DFT results

| crystal | symmetry | case | method | remark | result |
|---|---|---|---|---|---|
| cubic Ca₃AsN | Pm3̄m, #221 | mobile holes (h⁺) | r2SCAN with spin–orbit coupling | The undoped crystal's own electrons and holes change the coefficient by 10 μV/K or more up to 10¹⁸ per cm³ at 900 K, and the second set's often at heavier doping and lower temperature too. Those values hang on the gap, and on giving electrons and holes the same relaxation time. r2SCAN usually makes a gap too narrow. HSE06 gives these bands a gap of 1.44 eV | highest power factor over relaxation time (with a coefficient of at least 100 microvolt per K, 300 K) 4.5 ×10¹⁰ W/(m K² s) |
| triclinic ZnIn₂Se₃S | P1, #1 | mobile holes (h⁺) | r2SCAN with spin–orbit coupling | - | highest power factor over relaxation time (300 K) 9.5 ×10¹⁰ W/(m K² s); highest power factor over relaxation time (600 K) 31 ×10¹⁰ W/(m K² s); highest power factor over relaxation time (900 K) 53 ×10¹⁰ W/(m K² s) |
| triclinic Rb₂U₃O₈(TeO₃)₂ | P1̄, #2 | electrons in the conduction band | HSE06 with spin–orbit coupling | The electrons are so heavy that they may hop rather than move in bands, which the calculation assumes | highest power factor over relaxation time (300 K) 4.9 ×10¹⁰ W/(m K² s); highest power factor over relaxation time (600 K) 4.6 ×10¹⁰ W/(m K² s); highest power factor over relaxation time (900 K) 4.5 ×10¹⁰ W/(m K² s) |
| BaHf(AsO4)2 | C2/m | electrons | HSE06 with spin–orbit coupling | - | highest power factor over relaxation time (300 K) 8.7 ×10¹⁰ W/(m K² s); highest power factor over relaxation time (600 K) 21 ×10¹⁰ W/(m K² s); highest power factor over relaxation time (900 K) 33 ×10¹⁰ W/(m K² s) |
| monoclinic Ba₂Ti₆O₁₁N₂ | Cm, #8 | electrons in the conduction band | r2SCAN with spin–orbit coupling | - | highest power factor over relaxation time (300 K) 6.3 ×10¹⁰ W/(m K² s); highest power factor over relaxation time (600 K) 11 ×10¹⁰ W/(m K² s); highest power factor over relaxation time (900 K) 17 ×10¹⁰ W/(m K² s) |
| cubic Ga₈As₇N | F4̄3m, #216 | mobile holes (h⁺) | r2SCAN with spin–orbit coupling | The undoped crystal's own electrons and holes change the coefficient by 10 μV/K or more up to 10²⁰ per cm³ at 300 K, up to 10²⁰ at 600 K and up to 10²⁰ at 900 K, and the second set's often at heavier doping and lower temperature too. Those values, of which some even have their sign reversed, hang on the overlap, and on giving electrons and holes the same relaxation time. r2SCAN can close a real gap. HSE06 gives these bands no gap | highest power factor over relaxation time (300 K) 10 ×10¹⁰ W/(m K² s); highest power factor over relaxation time (600 K) 30 ×10¹⁰ W/(m K² s); highest power factor over relaxation time (900 K) 48 ×10¹⁰ W/(m K² s) |
| tetragonal YInWO₆ | P4₂nm, #102 | mobile holes (h⁺) | r2SCAN with spin–orbit coupling | - | highest power factor over relaxation time (300 K) 6.1 ×10¹⁰ W/(m K² s); highest power factor over relaxation time (600 K) 14 ×10¹⁰ W/(m K² s); highest power factor over relaxation time (900 K) 21 ×10¹⁰ W/(m K² s) |
| Si2TeSe3 | Cm | electrons | HSE06 with spin–orbit coupling | - | highest power factor over relaxation time (with a coefficient of at least 100 microvolt per K, 300 K) 3.5 ×10¹⁰ W/(m K² s); highest power factor over relaxation time (with a coefficient of at least 100 microvolt per K, 600 K) 10 ×10¹⁰ W/(m K² s); highest power factor over relaxation time (with a coefficient of at least 100 microvolt per K, 900 K) 24 ×10¹⁰ W/(m K² s) |
| β-PbO2 | P42/mnm | holes | r2SCAN with spin–orbit coupling | The undoped crystal's own electrons and holes change the coefficient by 10 μV/K or more up to 10²⁰ per cm³ at 300 K, up to 10²¹ at 600 K and up to 10²¹ at 900 K, and the second set's often at heavier doping and lower temperature too. Those values, of which some even have their sign reversed, hang on the overlap, and on giving electrons and holes the same relaxation time. r2SCAN can close a real gap | highest power factor over relaxation time (300 K) 14 ×10¹⁰ W/(m K² s); highest power factor over relaxation time (600 K) 33 ×10¹⁰ W/(m K² s); highest power factor over relaxation time (900 K) 27 ×10¹⁰ W/(m K² s) |
| trigonal Li₃SmBi₂ | P3̄m1, #164 | electrons in the conduction band | HSE06 hybrid DFT | - | highest power factor over relaxation time (with a coefficient of at least 100 microvolt per K, 300 K) 9.7 ×10¹⁰ W/(m K² s); highest power factor over relaxation time (with a coefficient of at least 100 microvolt per K, 600 K) 37 ×10¹⁰ W/(m K² s) |
| tetragonal Cs₃GeF₇ | P4/mbm, #127 | mobile holes (h⁺) | r2SCAN with spin–orbit coupling | - | highest power factor over relaxation time (600 K) 41 ×10¹⁰ W/(m K² s); highest power factor over relaxation time (900 K) 41 ×10¹⁰ W/(m K² s) |
| TiAl3-type TaGa₃ | - | electrons in the conduction band | HSE06 with spin–orbit coupling | - | highest power factor over relaxation time (300 K) 3.1 ×10¹⁰ W/(m K² s); highest power factor over relaxation time (600 K) 13 ×10¹⁰ W/(m K² s); highest power factor over relaxation time (900 K) 28 ×10¹⁰ W/(m K² s) |
| rhombohedral Mg₂ZnTeO₆ | R3, #146 | mobile holes (h⁺) | r2SCAN with spin–orbit coupling | - | highest power factor over relaxation time (300 K) 23 ×10¹⁰ W/(m K² s); highest power factor over relaxation time (600 K) 28 ×10¹⁰ W/(m K² s); highest power factor over relaxation time (900 K) 27 ×10¹⁰ W/(m K² s) |
| cubic In₄As₃P | P4̄3m, #215 | electrons in the conduction band | r2SCAN with spin–orbit coupling | The undoped crystal's own electrons and holes change the coefficient by 10 μV/K or more up to 10¹⁸ per cm³ at 900 K, and the second set's often at heavier doping and lower temperature too. Those values hang on the gap, and on giving electrons and holes the same relaxation time. r2SCAN usually makes a gap too narrow. HSE06 gives these bands a gap of 0.57 eV | highest power factor over relaxation time (with a coefficient of at least 100 microvolt per K, 900 K) 3.4 ×10¹⁰ W/(m K² s) |
| orthorhombic Cu₃VSe₂S₂ | Cmm2, #35 | electrons in the conduction band | r2SCAN with spin–orbit coupling | The undoped crystal's own electrons and holes change the coefficient by 10 μV/K or more up to 10¹⁹ per cm³ at 900 K, and the second set's often at heavier doping and lower temperature too. Those values, of which some even have their sign reversed, hang on the gap, and on giving electrons and holes the same relaxation time. r2SCAN usually makes a gap too narrow. HSE06 gives these bands a gap of 1.77 eV | highest power factor over relaxation time (300 K) 14 ×10¹⁰ W/(m K² s); highest power factor over relaxation time (600 K) 25 ×10¹⁰ W/(m K² s); highest power factor over relaxation time (900 K) 29 ×10¹⁰ W/(m K² s) |
| tetragonal Ba₃Sc₂O₆ | I4/mmm, #139 | electrons in the conduction band | HSE06 with spin–orbit coupling | - | highest power factor over relaxation time (300 K) 5.6 ×10¹⁰ W/(m K² s); highest power factor over relaxation time (600 K) 11 ×10¹⁰ W/(m K² s); highest power factor over relaxation time (900 K) 16 ×10¹⁰ W/(m K² s) |
| hexagonal YMgTl | P6̄2m, #189 | mobile holes (h⁺) | r2SCAN with spin–orbit coupling | The undoped crystal's own electrons and holes change the coefficient by 10 μV/K or more up to 10²⁰ per cm³ at 300 K, up to 10²⁰ at 600 K and up to 10²¹ at 900 K, and the second set's often at heavier doping and lower temperature too. Those values, of which some even have their sign reversed, hang on the overlap, and on giving electrons and holes the same relaxation time. r2SCAN can close a real gap. HSE06 gives these bands no gap | highest power factor over relaxation time (300 K) 3.9 ×10¹⁰ W/(m K² s); highest power factor over relaxation time (600 K) 9.5 ×10¹⁰ W/(m K² s); highest power factor over relaxation time (900 K) 13 ×10¹⁰ W/(m K² s) |
| InS | P63/mmc | holes | HSE06 with spin–orbit coupling | - | highest power factor over relaxation time (300 K) 6.5 ×10¹⁰ W/(m K² s); highest power factor over relaxation time (600 K) 16 ×10¹⁰ W/(m K² s) |
| RbHoS2 | R-3m | holes | HSE06 hybrid DFT | - | highest power factor over relaxation time (300 K) 12 ×10¹⁰ W/(m K² s); highest power factor over relaxation time (600 K) 25 ×10¹⁰ W/(m K² s); highest power factor over relaxation time (900 K) 44 ×10¹⁰ W/(m K² s) |
| rhombohedral KLi₆TaO₆ | R3̄m, #166 | mobile holes (h⁺) | r2SCAN with spin–orbit coupling | - | highest power factor over relaxation time (300 K) 6.5 ×10¹⁰ W/(m K² s); highest power factor over relaxation time (600 K) 25 ×10¹⁰ W/(m K² s); highest power factor over relaxation time (900 K) 38 ×10¹⁰ W/(m K² s) |
| tetragonal BPSe₄ | I4̄, #82 | mobile holes (h⁺) | r2SCAN with spin–orbit coupling | - | highest power factor over relaxation time (with a coefficient of at least 100 microvolt per K, 300 K) 2.8 ×10¹⁰ W/(m K² s) |
| teepleite (Na₂[B(OH)₄]Cl) | - | electrons in the conduction band | HSE06 with spin–orbit coupling | - | highest power factor over relaxation time (300 K) 2.9 ×10¹⁰ W/(m K² s); highest power factor over relaxation time (600 K) 8.1 ×10¹⁰ W/(m K² s); highest power factor over relaxation time (900 K) 15 ×10¹⁰ W/(m K² s) |
| monoclinic SrCrO₄ | P2₁/c, #14 | electrons in the conduction band | HSE06 with spin–orbit coupling | The electrons are so heavy that they may hop rather than move in bands, which the calculation assumes | highest power factor over relaxation time (300 K) 15 ×10¹⁰ W/(m K² s); highest power factor over relaxation time (600 K) 15 ×10¹⁰ W/(m K² s); highest power factor over relaxation time (900 K) 13 ×10¹⁰ W/(m K² s) |
| Sr3MgSb2O9 | P-3m1 | electrons | r2SCAN with spin–orbit coupling | - | highest power factor over relaxation time (300 K) 2.3 ×10¹⁰ W/(m K² s); highest power factor over relaxation time (600 K) 6.3 ×10¹⁰ W/(m K² s); highest power factor over relaxation time (900 K) 11 ×10¹⁰ W/(m K² s) |
| trigonal MgZn₂As₂ | P3̄m1, #164 | mobile holes (h⁺) | HSE06 with spin–orbit coupling | - | highest power factor over relaxation time (with a coefficient of at least 100 microvolt per K, 300 K) 5.5 ×10¹⁰ W/(m K² s); highest power factor over relaxation time (with a coefficient of at least 100 microvolt per K, 600 K) 18 ×10¹⁰ W/(m K² s) |
| monoclinic Ag₂HgSiTeSe₃ | Cm, #8 | electrons in the conduction band | HSE06 with spin–orbit coupling | - | highest power factor over relaxation time (300 K) 2.7 ×10¹⁰ W/(m K² s); highest power factor over relaxation time (600 K) 10 ×10¹⁰ W/(m K² s); highest power factor over relaxation time (900 K) 22 ×10¹⁰ W/(m K² s) |
| SrO2 | Pnma | holes | HSE06 with spin–orbit coupling | - | highest power factor over relaxation time (300 K) 29 ×10¹⁰ W/(m K² s); highest power factor over relaxation time (600 K) 63 ×10¹⁰ W/(m K² s); highest power factor over relaxation time (900 K) 76 ×10¹⁰ W/(m K² s) |
| orthorhombic CuScZrSe₄ | Imma, #74 | electrons in the conduction band | r2SCAN with spin–orbit coupling | The undoped crystal's own electrons and holes change the coefficient by 10 μV/K or more up to 10¹⁹ per cm³ at 300 K, up to 10²⁰ at 600 K and up to 10²⁰ at 900 K, and the second set's often at heavier doping and lower temperature too. Those values, of which some even have their sign reversed, hang on the overlap, and on giving electrons and holes the same relaxation time. r2SCAN can close a real gap. HSE06 gives these bands a gap of 0.31 eV | highest power factor over relaxation time (300 K) 5.3 ×10¹⁰ W/(m K² s); highest power factor over relaxation time (600 K) 19 ×10¹⁰ W/(m K² s); highest power factor over relaxation time (900 K) 36 ×10¹⁰ W/(m K² s) |
| tetragonal Li₅Pt₂H₉ | I4/mcm, #140 | mobile holes (h⁺) | HSE06 with spin–orbit coupling | - | highest power factor over relaxation time (300 K) 6.5 ×10¹⁰ W/(m K² s); highest power factor over relaxation time (600 K) 14 ×10¹⁰ W/(m K² s); highest power factor over relaxation time (900 K) 20 ×10¹⁰ W/(m K² s) |
| monoclinic NaEr(PO₄)F | C2/m, #12 | mobile holes (h⁺) | r2SCAN with spin–orbit coupling | The holes are so heavy that they may hop rather than move in bands, which the calculation assumes | highest power factor over relaxation time (300 K) 15 ×10¹⁰ W/(m K² s); highest power factor over relaxation time (600 K) 16 ×10¹⁰ W/(m K² s); highest power factor over relaxation time (900 K) 17 ×10¹⁰ W/(m K² s) |
| Sr(H2PO2)2 | C2/c | holes | HSE06 with spin–orbit coupling | - | highest power factor over relaxation time (300 K) 11 ×10¹⁰ W/(m K² s); highest power factor over relaxation time (600 K) 18 ×10¹⁰ W/(m K² s); highest power factor over relaxation time (900 K) 18 ×10¹⁰ W/(m K² s) |
| CuMg2InS4 | I-42m | electrons | r2SCAN with spin–orbit coupling | - | highest power factor over relaxation time (300 K) 1.9 ×10¹⁰ W/(m K² s); highest power factor over relaxation time (600 K) 5.2 ×10¹⁰ W/(m K² s); highest power factor over relaxation time (900 K) 9.3 ×10¹⁰ W/(m K² s) |